Calculated properties

## GaN channel with an amorphous Zr<sub>0.7</sub>Nb<sub>0.3</sub>O<sub>1.31</sub>N<sub>0.56</sub> dielectric
dielectric-dependent PBE0 results
remark: a learned potential made the glass
calculated band gap of the dielectric: 3.419 eV